Simulation summary

Q: What does PBEsol, harmonic, at constant volume give for rhombohedral La2LuScO6 [#146]?
A: The constant-volume heat capacity at 298 K (PBEsol, harmonic approximation) is 207 J/(mol K).

Q: What does PBEsol, harmonic, at constant volume give for cubic HfAuGa [#216] (element: Au)?
A: The constant-volume heat capacity at 298 K (PBEsol, harmonic approximation) is 72.0 J/(mol K).

Task: estimate the PBEsol, harmonic, at constant volume result for cubic HfAuAl [#216] (element: Au).
Answer: constant-volume heat capacity at 298 K (PBEsol, harmonic approximation) 69.9 J/(mol K)

Q: What does PBEsol, harmonic, at constant volume give for Sc4Sn3 [I-43d]?
A: The constant-volume heat capacity at 298 K (PBEsol, harmonic approximation) is 165.9 J/(mol K).

Task: estimate the PBEsol, harmonic, at constant volume result for tetragonal Na2Ti2As2H [#139] (element: H).
Answer: constant-volume heat capacity at 298 K (PBEsol, harmonic approximation) 146.3 J/(mol K)

Task: estimate the PBEsol, harmonic, at constant volume result for tetragonal LiLaSbAs [#129].
Answer: constant-volume heat capacity at 298 K (PBEsol, harmonic approximation) 92.4 J/(mol K)

Task: estimate the PBEsol, harmonic, at constant volume result for hexagonal CsZnAs [#194] (element: Cs).
Answer: constant-volume heat capacity at 298 K (PBEsol, harmonic approximation) 72.6 J/(mol K)

Task: estimate the PBEsol, harmonic, at constant volume result for rhombohedral lanthanum cobalt manganite (La2CoMnO6).
Answer: constant-volume heat capacity at 298 K (PBEsol, harmonic approximation) 203 J/(mol K)